Simulation summary

Compound; Space group; Theory; Calculated absorption edge offset above E_g [eV]; Photon energy at which the direct absorption coefficient reaches 10 μm⁻¹ [eV]; Photovoltaic efficiency limit of a 0.5 μm film from direct optical transitions [%]
NbS₄; C2/c; r²SCAN+rVV10 shifted to the HSE06 gap; 0.15; 1.85; 25.7